First-principles data

## CuV2F12 (P-1), 2D form, 1 ML
r2SCAN+D3(BJ) results
energy of cleavage: 0.2 J/m^2

## TaNbCSe2 (P3m1), 2D form, 1 ML
rev-vdW-DF2 results
energy of cleavage: 0.4 J/m^2